According to optPBE-vdW, orthorhombic VPd (Pmma) (+0.75% axial strain in the [100] direction) has a frequency of the lowest Γ-point optical mode (negative values denote imaginary frequencies) of 47.30 cm-1. At the PET-OMat-S (machine-learned potential) level, trigonal CoNi₂CuSn₄ (P3m1) shows a frequency of the lowest Γ-point optical mode (negative values denote imaginary frequencies) of 73.23 cm-1.